At the r2SCAN+rVV10 with HSE06 band edges level, vanadium on the Sn site in Sn2Cd2AsP3 (space group C2, #5) shows an unpaired electron count at charge +1 of 0.00, an unpaired electron count at charge 0 of 1 and an unpaired electron count at charge -1 of 2.
In the lab, BeTe (F-43m) shows a smallest direct gap of 4.1 eV (zinc blende, 300 K, optical reflection). According to TASK, BeTe (space group F-43m) has a calculated minimum vertical band gap of 4.756 eV.
At the r2SCAN meta-GGA level, Cd15Mg2Sr2 (space group R-3m, #166) shows a K0 of 51 GPa.
According to a dielectric-dependent hybrid + SOC, the Ba0.5Pb0.5Ti0.5Ge0.5O3/BaGe0.5Sn0.5O3 interface (substrate: BaGe0.5Sn0.5O3(001)) has an Ev(Ba0.5Pb0.5Ti0.5Ge0.5O3) - Ev(BaSn0.5Ge0.5O3) of 0.789 eV, a calculated band gap of Ba0.5Pb0.5Ti0.5Ge0.5O3 of 3.444 eV and a calculated band gap of BaGe0.5Sn0.5O3 of 2.042 eV.
At the r2SCAN+rVV10 level, CeTl9Te6 (space group I4/m, #87) shows a net magnetization of 0.06 Bohr magnetons per atom.
At the r2SCAN+rVV10 and r2SCAN level, Sr5Bi2Te2S6 (space group P-3m1) shows a frequency ω of the strongest infrared-active mode of 191 cm⁻¹, an intensity of the strongest IR band of 1858 km/mol, a total IR intensity of 6692 km/mol and a highest polar LO phonon frequency of 290 cm⁻¹.
At the r2SCAN meta-GGA level, OsCa3Na3O8 (space group R-3m, #166) shows a formation energy of -2.18 eV atom⁻¹.
At the HSE06 hybrid DFT level, Al3Ga2As2Sb3 (space group R3m, #160) (P = 1.5 GPa) shows a lowest Γ-point phonon frequency excluding acoustic modes (imaginary reported as negative) of 37.41 cm⁻¹.